First-principles data

| Compound | Space group | Functional | Result |
|---|---|---|---|
| Ni(HSeO3)2·4H2O | C2/c | r2SCAN+U+rVV10 | distance between the nearest hydrogen and oxygen atoms 0.98 Å; distance between the nearest selenium and oxygen atoms 1.68 Å; distance between the nearest nickel and oxygen atoms 2.01 Å |
| V-Rh-Pt compound V3Rh3Pt2 | Immm | r2SCAN | distance between the nearest vanadium and rhodium atoms 2.63 Å; distance between the nearest vanadium and platinum atoms 2.65 Å |
| lanthanum ruthenium silicide La2Ru2Si | C2/c | r2SCAN | distance between the nearest ruthenium and silicon atoms 2.46 Å; distance between the nearest lanthanum and ruthenium atoms 2.67 Å |
| Pt-Au-Zn compound PtAuZn | Amm2 | r2SCAN | distance between the nearest platinum and zinc atoms 2.68 Å; distance between the nearest platinum and gold atoms 2.75 Å; distance between the nearest gold and zinc atoms 2.76 Å |
| manganese gallium americium oxide MnGaAm2O6 | P2_1/c | r2SCAN+U | distance between the nearest gallium and oxygen atoms 1.90 Å; distance between the nearest manganese and oxygen atoms 1.92 Å; distance between the nearest americium and oxygen atoms 2.32 Å |
| lithium europium antimonide LiEuSb | Pnma | r2SCAN+rVV10 | distance between the nearest lithium and antimony atoms 2.80 Å; distance between the nearest lithium and europium atoms 3.23 Å |
| CsV(C2O4)2·6H2O | C2/m | r2SCAN+U+rVV10 | distance between the nearest hydrogen and oxygen atoms 0.98 Å; distance between the nearest carbon and oxygen atoms 1.23 Å; distance between the nearest vanadium and oxygen atoms 1.95 Å; distance between the nearest cesium and oxygen atoms 3.19 Å |
| C18H26MgN8O10S2 | P-1 | r2SCAN+rVV10 | distance between the nearest carbon and sulfur atoms 1.72 Å; distance between the nearest magnesium and oxygen atoms 2.04 Å |